## C3H8CaNO7P in P2_1
r²SCAN+rVV10 results
dE_g/dP: 57.3 meV/GPa
computed hydrostatic deformation potential of the gap (dE_g/dlnV): -2.09 eV
computed dE_g^dir/d ln V: -2.22 eV
inverse volume compressibility: 36.4 GPa

## CrPS4 in P-1
r²SCAN+rVV10 results
dE_g/dP: -41.5 meV/GPa
computed hydrostatic deformation potential of the gap (dE_g/dlnV): 0.63 eV
computed dE_g^dir/d ln V: 0.08 eV
relative change in magnetic moment per unit volumetric strain, (dM/M)/(dV/V): 0.07
inverse volume compressibility: 15.2 GPa

## Ca2TiGeO6 in P4/mmm
r2SCAN meta-GGA results
dE_g/dP: 17.3 meV/GPa
computed hydrostatic deformation potential of the gap (dE_g/dlnV): -3.47 eV
computed dE_g^dir/d ln V: -3.61 eV
inverse volume compressibility: 201 GPa

## Sc2NiPtSb2 in Pm
r2SCAN meta-GGA results
dE_g/dP: 1.1 meV/GPa
computed hydrostatic deformation potential of the gap (dE_g/dlnV): -0.13 eV
computed dE_g^dir/d ln V: -0.39 eV
inverse volume compressibility: 117 GPa